DFT results

At the r2SCAN+rVV10 level, TiN(001) on SrO-ended SrTiO3(001) (cubic perovskite structure) (remark: the interface didn't stay intact; this method failed a lab check: a work of adhesion's change between two substrates) shows a separation work of 0.81 J m⁻², an adhesion work (no more than twice the surface energy of the metal) of 0.81 J m⁻² and an equilibrium contact angle of 123 deg. According to DFT-r2SCAN, Ba3Pd3In [Cmcm] has a mean Ba Bader volume of 29.5 Å³, a mean Pd Bader volume of 29.2 Å³ and a mean In Bader volume of 29.4 Å³. At the r2SCAN+rVV10 with HSE06 band edges level, chalcopyrite MgGeP2 (100) on top of monoclinic AlGa3N4 (010) [wurtzite (11-20)] shows a valence band offset (film relative to the substrate) of 2.26 eV and a conduction band offset (film relative to the substrate) of 0.62 eV. At the DFT-r2SCAN level, Co4Al3SiGe4 [I-42m] shows a DOS within ~0.4 eV of E_F of 0.587 states/eV per atom and an excess enthalpy over a mechanical mixture of P4/nmm CoSiGe and P4/nmm CoAlGe of -4.032 meV atom⁻¹. At the DFT-r2SCAN level, La3Pd6Sn5 [Pmmn] shows a La 5d PDOS at E_F (states/eV/La atom) of 0.61, a La 4f PDOS at E_F (states/eV/La atom) of 0.078, a Pd 4d PDOS at E_F (states/eV/Pd atom) of 0.24, a Sn 5s PDOS at E_F (states/eV/Sn atom) of 0.038 and a Sn 5p PDOS at E_F (states/eV/Sn atom) of 0.51. According to r2SCAN+rVV10, La4SnBiO [Cmcm] has a volume magnetization μ_0M of 0.12 T and a spin polarisation at the Fermi level of 29 %. At the SG4 level, ScInSe2 [P-3m1] shows a bulk elastic modulus of 46 GPa. According to r2SCAN+U, CoMn4O8 [C2/m] (at 600 K) has an a-axis phonon thermal conductivity κ_ph of 6.4 W/m·K, a κ_ph ∥ b of 7.7 W/m·K and a lattice part of the thermal conductivity along c of 2.9 W/m·K. According to DFT-r2SCAN, Pd2AgAu3 [Fddd] has a ρλ along the worst axis of 12.7 ×10⁻¹⁶ Ω m². At the r2SCAN+rVV10 shifted to the HSE06 gap level, C4H8BrNO2 [P212121] shows an E_onset (direct absorption, α = 1/μm) of 5.94 eV, a theoretical optical absorption onset relative to E_g of 0.06 eV, an E_onset (direct absorption, α = 10/μm) of 7.24 eV, a direct contribution to the absorption coefficient at 589 nm of 0.00 per μm and an ideal solar cell efficiency η (thickness L = 0.5 μm, direct absorption) of 0.0 %. At the r2SCAN+U level, Hg3NpSe2Cl6 [C2/m] shows a ΔH_f of -1.17 eV/atom. At the DFT-PBEsol level, CuAl3P2S2 [P-4m2] (on the lattice of CuAl3P2Se2) shows an isotropic shear modulus μ (Hill approximation) of 38.96 GPa, a polycrystalline Young's modulus (Hill) of 96.15 GPa, an elastic stiffness coefficient c11 of 124.8 GPa, an elastic stiffness coefficient c12 of 17.67 GPa and an elastic stiffness coefficient c13 of 40.85 GPa. At the r2SCAN+D3(BJ) level, InGaSSe [Cm] (-1.5% biaxial strain in the (001) plane) shows an a-axis length of 10.79 angstrom, a cell parameter along the b axis of 3.755 angstrom, a lattice constant c of 5.020 angstrom, a density of 5.127 g/cc, an average nearest-neighbor distance of 2.445 angstrom and a minimum first-shell distance around Ga of 2.359 angstrom. At the r2SCAN+U level, Mg4Ni2GeO8 [I4/mmm] shows a maximum altermagnetic splitting ΔE_max of 0.58 eV, a mean altermagnetic band splitting of 0.065 eV and an energy of the lowest non-altermagnetic order relative to the lowest altermagnetic order of 29.1 meV per magnetic atom. At the DFT-r2SCAN level, a (11-20) slab of CaP (calcium monophosphide) [P-62m] (top layer Ca, then 2 Ca and 6 P, from the bulk band edges) (remark: The ionisation energy lies outside the usual range, so it may be wrong) shows a surface electron affinity (EA) of 1.12 eV. According to HSE06 + spin-orbit coupling, n-type carriers in cubic double perovskite Sr2CaWO6 has a peak τ-scaled power factor σS²/τ at 300 K of 30 ×10¹⁰ W/(m K² s), a peak τ-scaled power factor σS²/τ at 600 K of 61 ×10¹⁰ W/(m K² s) and a peak τ-scaled power factor σS²/τ at 900 K of 81 ×10¹⁰ W/(m K² s). According to PET-OMat-S+D3(BJ) (machine-learned potential), Ga3AlN2P2 [Cm] (+1.5% uniaxial strain along [010], other dimensions held) has a frequency of the lowest Γ-point optical mode (negative values denote imaginary frequencies) of 83.94 1/cm. According to DFT-r2SCAN, Y2Ir5InGa2 [P4/mbm] has a ΔH_f of -0.68 eV/atom. At the PBEsol+DMFT level, Ti3AuN [Pm-3m] (+1% biaxial strain in the (001) plane) shows a maximum dynamically screened moment of a d shell in the paramagnetic state of 0.288 μ_B, a highest instantaneous on-site magnetic moment of the d electrons of 1.604 μ_B and a quasiparticle mass enhancement factor m*/m_b of 1.350. At the r2SCAN + spin-orbit coupling level, TlHoSe2 [R-3m] shows a Seebeck coefficient S_a of the undoped material at 900 K of 209 μV/K and a c-axis Seebeck coefficient α_c (undoped, T = 900 K) of 547 μV/K. According to DFT-r2SCAN, Mg2BiS [R-3m] has a Re ε_r at 633 nm wavelength of 1.6 and an imaginary part of the dielectric constant at a wavelength of 633 nm of 8.8. At the DFT (LDA) level, MnFeCo2Ni4 [P4/mmm] shows a DOS within ~0.4 eV of E_F of 1.198 states/eV per atom, a spin polarization near the Fermi level of -15.51 % and a largest local magnetic moment (spin contribution) of 2.949 μ_B. At the DFT-HSE06 level, CrC4 [Pnnm] (on the lattice of CrB4) shows a theoretical bandgap of 0.00 eV. According to DFT-r2SCAN, RbTlSbF5 [Cmcm] has a Sb-site V_zz of -31.2 ×10²¹ V/m², an asymmetry parameter of the electric field gradient at Sb of 0.13, an absolute value of eQV_zz/h at the antimony nucleus of 410 MHz and a frequency of the uppermost Sb NQR line of 123 MHz.